Simulation summary

When Tl3La2CeS6 (C2/m, no. 12) is calculated with r²SCAN+rVV10, the DOS effective mass md* of the conduction band is 8.0 m₀, the effective conduction band density of states (300 K) is 5.7e+20 per cm³, the energy difference from the first conduction band to the next with the same spin is 0.00 eV, the energy separation to the opposite-spin conduction band minimum is 0.26 eV, the DOS effective mass m*_DOS (holes) is 20 m₀ and the effective density of states in the valence band at 300 K is 2.2e+21 per cm³.
When BaHgPaBr6 (P-31c, no. 163) is calculated with r²SCAN+rVV10, the DOS effective mass md* of the conduction band is 15 m₀, the effective conduction band density of states (300 K) is 1.5e+21 per cm³, the energy difference from the first conduction band to the next with the same spin is 0.00 eV, the energy separation to the opposite-spin conduction band minimum is 0.45 eV, the DOS effective mass m*_DOS (holes) is 14 m₀ and the effective density of states in the valence band at 300 K is 1.3e+21 per cm³.
We ran DFT (r2SCAN) on BaTeO4 (Pbcn) and found that its DOS effective mass md* of the conduction band is 0.60 m₀, its effective conduction band density of states (300 K) is 1.2e+19 per cm³, its ΔE to next CB is 0.41 eV, its hole eff. mass is 2.2 m₀, its DOS effective mass m*_DOS (holes) is 2.1 m₀ and its effective density of states in the valence band at 300 K is 7.4e+19 per cm³.
When PdNpBr6 (C2/m, no. 12) is calculated with r²SCAN+rVV10, the DOS effective mass md* of the conduction band is 6.1 m₀, the effective conduction band density of states (300 K) is 3.7e+20 per cm³, the energy difference from the first conduction band to the next with the same spin is 0.12 eV, the hole eff. mass is 3.2 m₀, the DOS effective mass m*_DOS (holes) is 7.2 m₀ and the effective density of states in the valence band at 300 K is 4.8e+20 per cm³.
When RbKFe2Br8 (P-1, no. 2) is calculated with r²SCAN+U+rVV10, the DOS effective mass md* of the conduction band is 10 m₀, the effective conduction band density of states (300 K) is 8.4e+20 per cm³, the energy difference from the first conduction band to the next with the same spin is 0.00 eV, the hole eff. mass is 4.6 m₀, the DOS effective mass m*_DOS (holes) is 5.4 m₀ and the effective density of states in the valence band at 300 K is 3.2e+20 per cm³.
We ran r²SCAN+rVV10 on FrMg4Bi2Sb (P4/mmm) and found that its DOS effective mass md* of the conduction band is 0.47 m₀, its effective conduction band density of states (300 K) is 8.1e+18 per cm³, its ΔE to next CB is 0.00 eV, its hole eff. mass is 0.93 m₀, its DOS effective mass m*_DOS (holes) is 2.6 m₀ and its effective density of states in the valence band at 300 K is 1e+20 per cm³.
We ran DFT (r2SCAN) on Nd3IrO7 (P21/c, no. 14) and found that its DOS effective mass md* of the conduction band is 9.8 m₀, its effective conduction band density of states (300 K) is 7.7e+20 per cm³, its energy difference from the first conduction band to the next with the same spin is 0.00 eV, its energy separation to the opposite-spin conduction band minimum is 0.02 eV, its hole eff. mass is 5.4 m₀ and its DOS effective mass m*_DOS (holes) is 7.6 m₀.
We ran DFT (r2SCAN) on MgSO3 (P21/c) and found that its DOS effective mass md* of the conduction band is 5.9 m₀, its effective conduction band density of states (300 K) is 3.6e+20 per cm³, its ΔE to next CB is 0.00 eV, its hole eff. mass is 3.8 m₀, its DOS effective mass m*_DOS (holes) is 5.1 m₀ and its effective density of states in the valence band at 300 K is 2.9e+20 per cm³.